Computed values

With DFT-r2SCAN, we obtain for lanthanum aluminium oxide in P21/m a signed distance to the hull of all other phases (positive above) of 102 meV per atom. Calculations on Rh15Pt8Sn5 in R-3m with DFT-r2SCAN yield a signed distance to the hull of all other phases (positive above) of 35 meV per atom and a Fermi-level density of states of 0.85 per eV per atom. Calculations on MgCdSb4SiBr8 in Cm with r²SCAN+rVV10 (remark: with spin-orbit coupling) yield a signed distance to the hull of all other phases (positive above) of 41 meV per atom.